Computed values

At the r2SCAN+U+rVV10 level, Mg4NiO4(OH)2 in No. 164 shows a Vzz(Ni) of 0.072 ×10²¹ V/m², a quadrupole asymmetry parameter for nickel of 0.00, an abs(CQ) for Ni of 0.283 MHz, a position of the highest-frequency peak in the nickel NQR spectrum of 0.142 MHz, a Vzz(H) of 4.62 ×10²¹ V/m² and a quadrupole asymmetry parameter for hydrogen of 0.00.
At the r2SCAN+rVV10 level, Ba6RhF (barium rhodium fluoride) in No. 12 shows a Vzz(Rh) of -1.66 ×10²¹ V/m², a quadrupole asymmetry parameter for rhodium of 0.97, a Vzz(F) of -0.15 ×10²¹ V/m² and a quadrupole asymmetry parameter for fluorine of 0.68.
According to r²SCAN, MgZrPd6 in P4/mmm has a Vzz(Mg) of 0.10 ×10²¹ V/m², a quadrupole asymmetry parameter for magnesium of 0.00, an abs(CQ) for Mg of 0.479 MHz, a position of the highest-frequency peak in the magnesium NQR spectrum of 0.144 MHz, a Vzz(Zr) of -0.61 ×10²¹ V/m² and a quadrupole asymmetry parameter for zirconium of 0.00.
At the r²SCAN level, VPt2Ag intermetallic in No. 123 shows a Vzz(V) of 2.90 ×10²¹ V/m², a quadrupole asymmetry parameter for vanadium of 0.56, an abs(CQ) for V of 3.64 MHz and a position of the highest-frequency peak in the vanadium NQR spectrum of 0.756 MHz.